Simulation summary

| Compound | Symmetry | Case | Functional | Result |
|---|---|---|---|---|
| KCrPO4 | C2/c | - | PBEsol | volumetric mass density 3.19 g/cm^3 |
| rhombohedral Ca₄NiO₅ (calcium nickel oxide) | R-3m, rhombohedral | transition: Néel | r²SCAN+U fit to orders, Monte Carlo | T_N from exchange constants fitted to spin-configuration energies 31 K |
| tetragonal Cs₂AgInBr₂Cl₄ | I4/mmm, tetragonal | - | PBE+D3(BJ) | V/N 30.6 Å³/atom |
| tetragonal TlLaTe₄ (thallium lanthanum telluride) | P4/nbm, tetragonal | - | r²SCAN+rVV10 | ΔEf -0.91 eV/atom |
| cubic VMoRuGa intermetallic | F-43m, cubic | wavelength: 633, thickness: 10 | PBEsol | smallest eigenvalue of the plasma frequency tensor 4.31 eV; optical reflectance for 633 nm light 65 %; −ε′/ε″ (633 nm) 0.00; lightness L* 82; a* 8; b* value -7 |
| WCo2Ag | P4/mmm | on the lattice of TaCo2Ag | PBEsol | softest optical mode frequency at q = 0 (negative if unstable) 55.39 cm^-1 |
| K4Na2Al2H11 | P4mm | - | r2SCAN | V/N 13.9 Å³/atom |
| monoclinic Ca₃Mn₄O₈ (calcium manganese oxide) | C2, monoclinic | - | r2SCAN | largest atomic magnetic moment 4.10 Bohr magnetons; spontaneous magnetization 0.00 T; ferromagnetic stabilization energy relative to the lowest competing magnetic order -29.8 meV per magnetic atom |